{"compound": "wurtzite GaN", "space_group": "P6_3mc, #186", "system": "pair made of a substitutional germanium impurity at the gallium site and a substitutional manganese impurity at the gallium site", "method": "HSE06 hybrid DFT", "transition level above valence band (+2/+1) [eV]": 0.44, "transition level below conduction band (+2/+1) [eV]": 2.76, "transition level above valence band (+1/0) [eV]": 1.18, "transition level below conduction band (+1/0) [eV]": 2.01}
{"compound": "Mg1 O1", "space_group": "Fm-3m, #225", "system": "interstitial aluminum", "method": "HSE06 hybrid DFT", "remark": "further charges may be stable", "transition level above valence band (+3/+2) [eV]": 4.41, "transition level below conduction band (+3/+2) [eV]": 2.13, "transition level above valence band (+2/+1) [eV]": 4.62, "transition level below conduction band (+2/+1) [eV]": 1.93, "transition level above valence band (+1/0) [eV]": 6.49, "transition level below conduction band (+1/0) [eV]": 0.05}
{"compound": "As4 Hg1 In4 Se1", "space_group": "R3m, #160", "system": "mercury vacancy defect", "method": "r²SCAN+rVV10 with HSE06 band edges", "transition level above valence band (0/-1) [eV]": 0.03, "transition level below conduction band (0/-1) [eV]": 0.27, "transition level above valence band (-1/-2) [eV]": 0.12, "transition level below conduction band (-1/-2) [eV]": 0.18}
{"compound": "Mg1 O3 Zn2", "space_group": "Imm2, #44", "system": "substitutional nitrogen impurity at the oxygen site, site 4d at 0 0.17 0.75", "method": "r²SCAN with HSE06 band edges", "transition level above valence band (+1/0) [eV]": 0.80, "transition level below conduction band (+1/0) [eV]": 2.41, "transition level above valence band (0/-1) [eV]": 2.14, "transition level below conduction band (0/-1) [eV]": 1.07}
{"compound": "ordered Ga0.25Al0.75N", "space_group": "Pmn2_1, #31", "system": "nitrogen vacancy defect, site 4b at 0.24 0.66 0.38", "method": "DD-RSH-CAM", "transition level above valence band (0/-1) [eV]": 5.01, "transition level below conduction band (0/-1) [eV]": 0.73, "transition level above valence band (-1/-2) [eV]": 5.70, "transition level below conduction band (-1/-2) [eV]": 0.03}
{"compound": "Ba13Sn8Si6As22", "space_group": "I-42m", "system": "P on Si's site, site 4d at 0 0.5 0.25", "method": "r²SCAN+rVV10 with HSE06 band edges", "remark": "further charges may be stable", "transition level above valence band (+1/-1) [eV]": 1.06, "transition level below conduction band (+1/-1) [eV]": 0.11}
{"compound": "SrMgSbF", "space_group": "P4/nmm", "system": "interstitial H", "method": "HSE06 hybrid DFT", "transition level above valence band (+1/-1) [eV]": 0.64, "transition level below conduction band (+1/-1) [eV]": 1.04}
{"compound": "Tl3Cu3Ta2S8", "space_group": "C2", "system": "Ta vacancy", "method": "HSE06 hybrid DFT", "transition level above valence band (-1/-3) [eV]": 1.66, "transition level below conduction band (-1/-3) [eV]": 0.96}
{"compound": "N2 O3 Ti3", "space_group": "Cmcm, #63", "system": "oxygen on the nitrogen site", "method": "HSE06 hybrid DFT", "remark": "further charges may be stable", "transition level above valence band (+1/0) [eV]": 2.72, "transition level below conduction band (+1/0) [eV]": 0.01}
{"compound": "ordered ZnSe0.5S0.5", "space_group": "P-4m2, #115", "system": "selenium vacancy defect", "method": "HSE06 hybrid DFT", "remark": "further charges may be stable", "transition level above valence band (+2/0) [eV]": 1.43, "transition level below conduction band (+2/0) [eV]": 1.33, "transition level above valence band (0/-2) [eV]": 2.48, "transition level below conduction band (0/-2) [eV]": 0.28}
{"compound": "Ba1 Ca1 Mg1 P1 Sb1", "space_group": "Cmc2_1, #36", "system": "substitutional potassium impurity at the barium site", "method": "HSE06 hybrid DFT", "transition level above valence band (0/-1) [eV]": 0.04, "transition level below conduction band (0/-1) [eV]": 1.26}
{"compound": "Ag1 Se2 Tm1", "space_group": "P2_12_12_1, #19", "system": "substitutional magnesium impurity at the thulium site", "method": "HSE06 hybrid DFT", "remark": "4f levels left out", "transition level above valence band (0/-1) [eV]": 0.03, "transition level below conduction band (0/-1) [eV]": 2.02}
{"compound": "O4 Si1 Zn2", "space_group": "I-42d, #122", "system": "oxygen vacancy defect", "method": "r²SCAN with HSE06 band edges", "remark": "further charges may be stable", "transition level above valence band (+2/0) [eV]": 2.81, "transition level below conduction band (+2/0) [eV]": 1.93}
{"compound": "S3 Sb2", "space_group": "P-1, #2", "system": "interstitial hydrogen", "method": "r²SCAN+rVV10 with HSE06 band edges", "remark": "further charges may be stable", "transition level above valence band (+1/-1) [eV]": 1.51, "transition level below conduction band (+1/-1) [eV]": 0.93}
{"compound": "C7 Y4", "space_group": "P2_1/c, #14", "system": "substitutional phosphorus impurity at the carbon site, site 4e at 0.21 0.12 0.95", "method": "HSE06 hybrid DFT", "transition level above valence band (+1/0) [eV]": 1.17, "transition level below conduction band (+1/0) [eV]": 0.01}
{"compound": "α-Al2O3", "system": "pair made of a substitutional zinc impurity at the aluminum site and a substitutional zinc impurity at the aluminum site", "method": "r2SCAN meta-GGA", "transition level above valence band (+2/+1) [eV]": -0.24, "transition level above valence band (+1/0) [eV]": 0.26, "transition level above valence band (0/-1) [eV]": 0.71, "transition level above valence band (-1/-2) [eV]": 1.47}
{"compound": "LSO (Lu2SiO5)", "system": "substitutional chlorine impurity at the oxygen site, site 8f at 0.02 0.1 0.9", "method": "DD-RSH-CAM", "transition level above valence band (+1/0) [eV]": 7.16, "transition level below conduction band (+1/0) [eV]": 0.87, "transition level above valence band (0/-1) [eV]": 7.31, "transition level below conduction band (0/-1) [eV]": 0.72}
{"compound": "ordered AlAs0.5P0.5", "space_group": "P-4m2, #115", "system": "phosphorus on the aluminum site", "method": "DD-RSH-CAM", "transition level above valence band (+2/+1) [eV]": 1.15, "transition level below conduction band (+2/+1) [eV]": 0.97, "transition level above valence band (+1/0) [eV]": 1.53, "transition level below conduction band (+1/0) [eV]": 0.59}
{"compound": "orthorhombic Ca2Ge", "system": "substitutional nitrogen impurity at the germanium site", "method": "r²SCAN with HSE06 band edges", "transition level above valence band (+1/0) [eV]": 0.44, "transition level below conduction band (+1/0) [eV]": 0.30}
{"compound": "Mg4 N4 Zr1", "space_group": "P-1, #2", "system": "nitrogen vacancy defect, site 2i at 0.02 0.32 0.88", "method": "r²SCAN with HSE06 band edges", "remark": "further charges may be stable", "transition level above valence band (+3/+2) [eV]": 1.14, "transition level below conduction band (+3/+2) [eV]": 1.27, "transition level above valence band (+2/+1) [eV]": 1.26, "transition level below conduction band (+2/+1) [eV]": 1.15, "transition level above valence band (+1/0) [eV]": 2.38, "transition level below conduction band (+1/0) [eV]": 0.03}
{"compound": "Bi3ScO6", "space_group": "R-3", "system": "interstitial Bi", "method": "HSE06 hybrid DFT", "remark": "further charges may be stable", "transition level above valence band (+3/+1) [eV]": 1.70, "transition level below conduction band (+3/+1) [eV]": 1.76, "transition level above valence band (+1/-1) [eV]": 2.34, "transition level below conduction band (+1/-1) [eV]": 1.12}
{"compound": "Br2 Zn1", "space_group": "I4_1/acd, #142", "system": "substitutional indium impurity at the zinc site", "method": "r²SCAN+rVV10 with HSE06 band edges", "transition level above valence band (+1/0) [eV]": 2.80, "transition level below conduction band (+1/0) [eV]": 1.71, "transition level above valence band (0/-1) [eV]": 3.16, "transition level below conduction band (0/-1) [eV]": 1.36}
{"compound": "La2O2Te", "space_group": "I4/mmm", "system": "Te vacancy", "method": "DD-RSH-CAM", "remark": "further charges may be stable", "transition level above valence band (+2/+1) [eV]": 1.91, "transition level below conduction band (+2/+1) [eV]": 1.15, "transition level above valence band (+1/0) [eV]": 2.45, "transition level below conduction band (+1/0) [eV]": 0.60}
{"compound": "Bi6 O18 Te1 Ti3", "space_group": "P1, #1", "system": "tellurium vacancy defect", "method": "DD-RSH-CAM", "transition level above valence band (+4/+3) [eV]": 0.88, "transition level below conduction band (+4/+3) [eV]": 3.52, "transition level above valence band (0/-2) [eV]": 1.67, "transition level below conduction band (0/-2) [eV]": 2.74, "transition level above valence band (-2/-6) [eV]": 2.27, "transition level below conduction band (-2/-6) [eV]": 2.13}
{"compound": "N2 O1 Si2", "space_group": "Cmc2_1, #36", "system": "pair made of interstitial hydrogen and interstitial hydrogen", "method": "HSE06 hybrid DFT", "transition level above valence band (+2/0) [eV]": 1.76, "transition level below conduction band (+2/0) [eV]": 4.84}
{"compound": "ordered Ge0.5Si0.5S2", "space_group": "I-4, #82", "system": "substitutional phosphorus impurity at the silicon site", "method": "HSE06 hybrid DFT", "transition level above valence band (+1/-1) [eV]": 2.67, "transition level below conduction band (+1/-1) [eV]": 0.91}
{"compound": "Ba3 P2 Se8", "space_group": "P2_1/c, #14", "system": "substitutional promethium impurity at the barium site, site 4e at 0.08 0.01 0.15", "method": "r²SCAN+rVV10 with HSE06 band edges", "remark": "further charges may be stable; 4f levels left out", "transition level above valence band (+1/-1) [eV]": 1.74, "transition level below conduction band (+1/-1) [eV]": 0.29}
{"compound": "Ag1 Sc1 Se2", "space_group": "P-3m1, #164", "system": "interstitial silver", "method": "DD-RSH-CAM", "transition level above valence band (+1/0) [eV]": 1.70, "transition level below conduction band (+1/0) [eV]": 0.02}
{"compound": "chalcopyrite GaAs0.5P0.5", "system": "interstitial hydrogen", "method": "HSE06 hybrid DFT", "transition level above valence band (+1/-1) [eV]": 1.14, "transition level below conduction band (+1/-1) [eV]": 0.91}
{"compound": "Ag1 Cu1 In2 S4", "space_group": "I-42m, #121", "system": "copper vacancy defect", "method": "DD-RSH-CAM", "transition level above valence band (0/-1) [eV]": 0.08, "transition level below conduction band (0/-1) [eV]": 1.42}
{"compound": "As1 Cs1 Se2", "space_group": "Pbca, #61", "system": "selenium vacancy defect, site 8c at 0.14 0.03 0.42", "method": "HSE06 hybrid DFT", "remark": "further charges may be stable", "transition level above valence band (+1/0) [eV]": 0.60, "transition level below conduction band (+1/0) [eV]": 1.40}
{"compound": "zinc-blende Si0.5Ge0.5", "space_group": "F-43m, #216", "system": "pair made of a substitutional phosphorus impurity at the silicon site and a germanium vacancy defect, an ordered alloy", "method": "HSE06 hybrid DFT", "remark": "P_Si–v_Ge(-1) can rearrange into a lower defect; P_Si–v_Ge(-2) can rearrange into a lower defect", "transition level above valence band (-1/-2) [eV]": 1.02, "transition level below conduction band (-1/-2) [eV]": 0.07}